[PBEsol] Si: the Si(001) surface with 1 B, 2 P and 2 H added, and 2 Si removed, structure 518438: energy difference ΔE with respect to the starting configuration = -0.46 eV
[PBEsol] HfO2: the (−111) surface of monoclinic HfO2 with 2 Cl, 2 F and 2 H added, structure 93cb77: energy difference ΔE with respect to the starting configuration = -0.30 eV